DFT results

| Crystal | Space group | Case | Functional | Remark | Result | expt. |
|---|---|---|---|---|---|---|
| orthorhombic NiPtMoMn | Pmmm | at the lattice parameters of VMoPtNi | PBEsol+DMFT | - | γ$_{el}$ 41.48 mJ/(mol K²) | - |
| KTe3O6F | R-3 | - | r²SCAN | - | isochoric molar heat capacity at 50 K 58 J/(mol K); isochoric molar heat capacity at 100 K 119 J/(mol K); isochoric molar heat capacity at 200 K 188 J/(mol K); isochoric molar heat capacity at 298 K 223 J/(mol K); isochoric molar heat capacity at 600 K 258 J/(mol K); isochoric molar heat capacity at 1000 K 268 J/(mol K) | - |
| SrSnBi2 | P4/mmm | - | r²SCAN+rVV10 | - | E above hull 80 meV atom⁻¹; cohesive energy per atom 3.09 eV/atom; electronic DOS g(E$_F$) 0.55 per eV per atom; bare electronic specific heat coefficient γ 5.20 mJ/(mol K²); ρ 8.48 g cm⁻³; DFT+SOC formation energy -0.483 eV/atom | - |
| amorphous zirconium hafnium titanium oxide (Hf/(Zr+Hf+Ti) = 0.12, Ti/(Zr+Hf+Ti) = 0.12) | - | - | r²SCAN+rVV10 | a learned potential made the glass | lattice vibrational entropy at room temperature 2.24 k_B per atom; ZPVE 69.2 meV atom⁻¹ | - |
| tetragonal CuVN | P4/nmm | at 12 GPa | PBEsol+DMFT | - | γ$_{el}$ 4.743 mJ/(mol K²) | - |
| tetragonal Pt$_6$ZrSc | P4/mmm | - | r²SCAN | - | E above hull 0.0 meV atom⁻¹; cohesive energy per atom 6.61 eV/atom; electronic DOS g(E$_F$) 0.40 per eV per atom; bare electronic specific heat coefficient γ 7.52 mJ/(mol K²); ρ 16.95 g cm⁻³; DFT+SOC formation energy -1.101 eV/atom | - |
| monoclinic K$_2$SbB$_3$O$_8$ | P2$_1$/c | - | r²SCAN | - | vibrational entropy S$_{vib}$ at T = 50 K 18 J/(mol K); vibrational entropy S$_{vib}$ at T = 100 K 63 J/(mol K); vibrational entropy S$_{vib}$ at T = 200 K 153 J/(mol K); vibrational entropy S$_{vib}$ at T = 298 K 230 J/(mol K); vibrational entropy S$_{vib}$ at T = 600 K 412 J/(mol K); vibrational entropy S$_{vib}$ at T = 1000 K 571 J/(mol K) | - |
| rhombohedral ZrNp$_3$Rb$_4$S$_8$ | R-3m | - | r²SCAN+rVV10 | - | E above hull 23 meV atom⁻¹; cohesive energy per atom 4.90 eV/atom; electronic DOS g(E$_F$) 0.17 per eV per atom; bare electronic specific heat coefficient γ 6.2 mJ/(mol K²); ρ 5.35 g cm⁻³; DFT+SOC formation energy -1.811 eV/atom | - |
| triclinic Ta$_2$Bi$_4$O$_{11}$ | P-1 | - | r²SCAN | - | vibrational entropy S$_{vib}$ at T = 50 K 54 J/(mol K); vibrational entropy S$_{vib}$ at T = 100 K 148 J/(mol K); vibrational entropy S$_{vib}$ at T = 200 K 313 J/(mol K); vibrational entropy S$_{vib}$ at T = 298 K 442 J/(mol K); vibrational entropy S$_{vib}$ at T = 600 K 706 J/(mol K); vibrational entropy S$_{vib}$ at T = 1000 K 915 J/(mol K) | Ta2Bi4O11 (phase not stated): standard entropy = 449.6 J/(mol K) (298.15 K, low-temperature heat capacity) |
| FeB | I41/amd | - | r²SCAN | - | E above hull 8 meV atom⁻¹; cohesive energy per atom 5.69 eV/atom; electronic DOS g(E$_F$) 0.42 per eV per atom; bare electronic specific heat coefficient γ 1.98 mJ/(mol K²); ρ 6.78 g cm⁻³ | FeB (Pnma): Sommerfeld coefficient = 10.33 mJ/(mol K²), density = 6.75 g/cm³ |
| monoclinic Cu$_5$Co | Pm | - | PBEsol+DMFT | - | γ$_{el}$ 32.220 mJ/(mol K²) | - |
| hexagonal Au$_5$Mo | P-62m | +1% (0001) biaxial strain | PBEsol+DMFT | - | γ$_{el}$ 21.762 mJ/(mol K²) | - |
| Y3RhAu | P-1 | - | r²SCAN | - | E above hull 91 meV atom⁻¹; cohesive energy per atom 4.94 eV/atom; electronic DOS g(E$_F$) 0.70 per eV per atom; bare electronic specific heat coefficient γ 8.25 mJ/(mol K²); ρ 7.48 g cm⁻³; DFT+SOC formation energy -0.711 eV/atom | - |
| tetragonal GaAuZr$_2$ | P4/mmm | - | r²SCAN | - | E above hull 122 meV atom⁻¹; cohesive energy per atom 4.95 eV/atom; electronic DOS g(E$_F$) 0.93 per eV per atom; bare electronic specific heat coefficient γ 8.72 mJ/(mol K²); ρ 9.76 g cm⁻³; DFT+SOC formation energy -0.565 eV/atom | - |
| ZrIrPdAl | F-43m | - | r²SCAN | - | E above hull 63 meV atom⁻¹; cohesive energy per atom 6.03 eV/atom; electronic DOS g(E$_F$) 0.50 per eV per atom; bare electronic specific heat coefficient γ 4.72 mJ/(mol K²); ρ 10.69 g cm⁻³; DFT+SOC formation energy -0.895 eV/atom | - |
| SrPtSi | P213 | - | r²SCAN | - | E above hull 0.0 meV atom⁻¹; cohesive energy per atom 5.14 eV/atom; electronic DOS g(E$_F$) 0.17 per eV per atom; bare electronic specific heat coefficient γ 1.23 mJ/(mol K²); ρ 7.48 g cm⁻³; DFT+SOC formation energy -1.078 eV/atom | - |
| MoSe3 | P6322 | - | PBEsol+DMFT | - | γ$_{el}$ 5.336 mJ/(mol K²) | - |
| Nb2In | I4/mmm | - | PBEsol+DMFT | - | γ$_{el}$ 6.303 mJ/(mol K²) | - |
| Ta3NbAu | P-1 | - | r²SCAN | - | E above hull 88 meV atom⁻¹; cohesive energy per atom 6.76 eV/atom; electronic DOS g(E$_F$) 0.89 per eV per atom; bare electronic specific heat coefficient γ 10.55 mJ/(mol K²); ρ 15.55 g cm⁻³; DFT+SOC formation energy -0.036 eV/atom | - |
| triclinic Cu$_3$Ag$_3$P$_2$S$_8$ | P1 | - | r²SCAN | - | vibrational entropy S$_{vib}$ at T = 50 K 86 J/(mol K); vibrational entropy S$_{vib}$ at T = 100 K 202 J/(mol K); vibrational entropy S$_{vib}$ at T = 200 K 389 J/(mol K); vibrational entropy S$_{vib}$ at T = 298 K 525 J/(mol K); vibrational entropy S$_{vib}$ at T = 600 K 786 J/(mol K); vibrational entropy S$_{vib}$ at T = 1000 K 986 J/(mol K) | - |
| tetragonal Cu$_2$SrP$_2$ | P4/nmm | - | r²SCAN | - | E above hull 36 meV atom⁻¹; cohesive energy per atom 3.90 eV/atom; electronic DOS g(E$_F$) 0.34 per eV per atom; bare electronic specific heat coefficient γ 4.00 mJ/(mol K²); ρ 5.47 g cm⁻³ | - |
| monoclinic Rh$_4$Mg$_7$Ca$_3$ | C2/m | - | r²SCAN | - | E above hull 52 meV atom⁻¹; cohesive energy per atom 3.20 eV/atom; electronic DOS g(E$_F$) 0.35 per eV per atom; bare electronic specific heat coefficient γ 11.6 mJ/(mol K²); ρ 3.99 g cm⁻³ | - |
| BaMgSe2 | Pnma | - | r²SCAN+rVV10 | - | isochoric molar heat capacity at 50 K 40.8 J/(mol K); isochoric molar heat capacity at 100 K 72.4 J/(mol K); isochoric molar heat capacity at 200 K 90.8 J/(mol K); isochoric molar heat capacity at 298 K 95.6 J/(mol K); isochoric molar heat capacity at 600 K 98.8 J/(mol K); isochoric molar heat capacity at 1000 K 99.2 J/(mol K) | - |
| tetragonal MgRaGe | P4/nmm | - | r²SCAN | - | E above hull 0.0 meV atom⁻¹; cohesive energy per atom 2.89 eV/atom; electronic DOS g(E$_F$) 0.08 per eV per atom; bare electronic specific heat coefficient γ 0.57 mJ/(mol K²); ρ 5.86 g cm⁻³; DFT+SOC formation energy -0.540 eV/atom | - |